Simulation summary

Within r2SCAN shifted to the HSE06 gap, Sr2GaSbO6 (I4/m) is found to have an onset of direct absorption at 1 per μm of 3.86 eV, a calculated onset above band gap of 0.62 eV, an onset of direct absorption at 10 per μm of 4.75 eV, a direct absorption at 589 nm of 0.00 per μm and an efficiency of an ideal solar cell 0.5 μm thick by direct absorption of 0.2 %.
Within r2SCAN+rVV10 shifted to the HSE06 gap, C15H17AuBrN5 (P-1) is found to have an onset of direct absorption at 1 per μm of 3.98 eV, a calculated onset above band gap of 0.11 eV, an onset of direct absorption at 10 per μm of 4.37 eV, a direct absorption at 589 nm of 0.00 per μm and an efficiency of an ideal solar cell 0.5 μm thick by direct absorption of 0.0 %.
ordoñezite (zinc antimonate) was studied in r2SCAN shifted to the HSE06 gap, where its onset of direct absorption at 1 per μm equals 3.55 eV, its calculated onset above band gap equals 0.79 eV, its onset of direct absorption at 10 per μm equals 4.66 eV, its direct absorption at 589 nm equals 0.00 per μm and its efficiency of an ideal solar cell 0.5 μm thick by direct absorption equals 1.1 %.
Within r2SCAN+rVV10 shifted to the HSE06 gap, C26H38N6Ni (C2/m) is found to have an onset of direct absorption at 1 per μm of 5.20 eV, a calculated onset above band gap of 0.04 eV, an onset of direct absorption at 10 per μm of 5.25 eV, a direct absorption at 589 nm of 0.00 per μm and an efficiency of an ideal solar cell 0.5 μm thick by direct absorption of 0.0 %.
Within r2SCAN+rVV10 shifted to the HSE06 gap, C24H23NO5S (P1, triclinic) is found to have an onset of direct absorption at 1 per μm of 3.09 eV, a calculated onset above band gap of 0.02 eV, an onset of direct absorption at 10 per μm of 3.97 eV, a direct absorption at 589 nm of 0.00 per μm and an efficiency of an ideal solar cell 0.5 μm thick by direct absorption of 1.4 %.
AcCoNbO6 (C2, monoclinic) was studied in r2SCAN+U shifted to the HSE06 gap, where its onset of direct absorption at 1 per μm equals 3.17 eV, its calculated onset above band gap equals 0.10 eV, its onset of direct absorption at 10 per μm equals 3.40 eV, its direct absorption at 589 nm equals 0.00 per μm and its efficiency of an ideal solar cell 0.5 μm thick by direct absorption equals 2.9 %.
Within r2SCAN+U+rVV10 shifted to the HSE06 gap, Bi2NiF8 (C2/m, monoclinic) is found to have an onset of direct absorption at 1 per μm of 5.63 eV, a calculated onset above band gap of 0.16 eV, an onset of direct absorption at 10 per μm of 6.72 eV, a direct absorption at 589 nm of 0.00 per μm and an efficiency of an ideal solar cell 0.5 μm thick by direct absorption of 0.0 %.
Within r2SCAN+rVV10 shifted to the HSE06 gap, C10H16Cl2N4O8 (P-1) is found to have an onset of direct absorption at 1 per μm of 6.06 eV, a calculated onset above band gap of 0.06 eV, an onset of direct absorption at 10 per μm of 6.06 eV, a direct absorption at 589 nm of 0.00 per μm and an efficiency of an ideal solar cell 0.5 μm thick by direct absorption of 0.0 %.
Within r2SCAN shifted to the HSE06 gap+SOC, PbBeSiO4 (Cm, monoclinic) is found to have an onset of direct absorption at 1 per μm of 4.95 eV, a calculated onset above band gap of 0.07 eV, an onset of direct absorption at 10 per μm of 5.06 eV, a direct absorption at 589 nm of 0.00 per μm and an efficiency of an ideal solar cell 0.5 μm thick by direct absorption of 0.0 %.
Within r2SCAN shifted to the HSE06 gap, barium hydroxybromide (Ba(OH)Br) (Pnma, orthorhombic) is found to have an onset of direct absorption at 1 per μm of 5.81 eV, a calculated onset above band gap of 0.07 eV, an onset of direct absorption at 10 per μm of 6.51 eV, a direct absorption at 589 nm of 0.00 per μm and an efficiency of an ideal solar cell 0.5 μm thick by direct absorption of 0.0 %.
Within r2SCAN shifted to the HSE06 gap, GeNb2O6 (R3m, rhombohedral) is found to have an onset of direct absorption at 1 per μm of 2.99 eV, a calculated onset above band gap of 0.01 eV, an onset of direct absorption at 10 per μm of 4.47 eV, a direct absorption at 589 nm of 0.00 per μm and an efficiency of an ideal solar cell 0.5 μm thick by direct absorption of 3.3 %.
K2NaScF6 (I4/m, tetragonal) was studied in r2SCAN shifted to the HSE06 gap, where its onset of direct absorption at 1 per μm equals 9.40 eV, its calculated onset above band gap equals 0.07 eV, its onset of direct absorption at 10 per μm equals 9.55 eV, its direct absorption at 589 nm equals 0.00 per μm and its efficiency of an ideal solar cell 0.5 μm thick by direct absorption equals 0.0 %.